Computed values

With PBEsol, we obtain for PbTi$_{5}$ (Cmmm, #65) a unit-cell volume (12 atoms) of 212.0 Å³. With r²SCAN+rVV10, we obtain for BrI$_{2}$Sc (Immm, #71) a unit cell volume (8 atoms) of 281.6 Å³. With r2SCAN, we obtain for Cu$_{3}$HfO$_{5}$ (P2$_{1}$, #4) a volume of the conventional unit cell of 789.1 Å³ and a number of atoms in the cell of 72. Calculations on Br$_{3}$Li$_{6}$N (Fm-3m, #225) with r²SCAN+D4 yield a unit cell volume (40 atoms) of 710.4 Å³. With PBEsol, we obtain for fluorite-type H$_{2}$Pr a volume of the conventional unit cell of 166.0 Å³ and a number of formula units Z of 4. Calculations on WMo2Co2 (I4mm) with PET-OMat-S (machine-learned potential) yield a unit cell volume (Z = 2) of 137.7 Å³. With SevenNet-l3i5 (machine-learned potential), we obtain for ordered In$_{0.25}$Ga$_{0.5}$Al$_{0.25}$P (C2, #5) a volume of the unit cell of 708.8 Å³ and a number of atoms in the cell of 32. Calculations on Rb2Na4Ba6Sr3Te12 (P-3m1) with rev-vdW-DF2 yield a conventional cell volume of 1062 Å³ and a number of atoms in the cell of 27. Calculations on Cd$_{2}$Mg$_{2}$Se$_{5}$TeZn$_{2}$ (Pm, #6) with PBEsol yield a unit-cell volume of 318.4 Å³ and a number of formula units Z of 1. With r2SCAN, we obtain for AlAuCaIn (C2/m, #12) a unit cell volume of 347.8 Å³ and a number of atoms in the cell of 16. With r2SCAN, we obtain for B$_{2}$Ni$_{2}$Y (C2/c, #15) a volume of the unit cell (Z = 4) of 240.3 Å³. With HSE06, we obtain for Hf$_{3}$InZn$_{2}$ (P4/mmm, #123) a volume of the unit cell (6 atoms) of 115.6 Å³. With r²SCAN+rVV10, we obtain for CsCuCl3 (P4/m) a volume of the unit cell of 774.6 Å³ and a number of formula units Z of 4. With r²SCAN+rVV10, we obtain for AcLaNa$_{2}$Se$_{4}$ (P2/m, #10) a cell volume V (Z = 1) of 232.2 Å³. Calculations on CsInF4 (P4/mbm) with r2SCAN yield a unit cell volume (12 atoms) of 223.2 Å³. Calculations on CNTa$_{4}$ (P312, #149) with PET-OMat-S (machine-learned potential) yield a unit cell volume of 246.5 Å³, a number of formula units Z of 3 and a volume per atom of 13.70 Å³. Calculations on AgRbS$_{2}$TeZr (P2$_{1}$/m, #11) with r2SCAN yield a unit cell volume (12 atoms) of 323.3 Å³. With r²SCAN+rVV10, we obtain for (NH$_{4}$)$_{2}$Cd(NH$_{3}$)$_{2}$(C$_{2}$O$_{4}$)Cl$_{2}$ (P-1, #2) a unit cell volume of 328.9 Å³ and a number of formula units Z of 1. With r2SCAN, we obtain for YCo3Ge2 (P6/mmm) a unit cell volume (6 atoms) of 85.74 Å³. Calculations on AlCoNiTi (Pmmm, #47) with EAM (force field) yield a unit cell volume (4 atoms) of 55.54 Å³. With MACE-MPA-0 (machine-learned potential), we obtain for MgPb$_{3}$S$_{4}$ (Pm-3m, #221) a unit cell volume (Z = 1) of 203.7 Å³. Calculations on AgCs$_{2}$F$_{6}$Ga (Fm-3m, #225) with r2SCAN yield a conventional cell volume of 680.0 Å³, a number of atoms in the cell of 40 and a volume per atom of 17.00 Å³. With PET-MAD-S 1.6 (machine-learned potential), we obtain for Ag$_{2}$Au$_{8}$InSn (C2/m, #12) a volume of the conventional unit cell (Z = 2) of 443.2 Å³ and a volume per atom of 18.47 Å³. Calculations on AlCo (C2/m, #12) with PET-OMat-S (machine-learned potential) yield a unit-cell volume (8 atoms) of 95.88 Å³.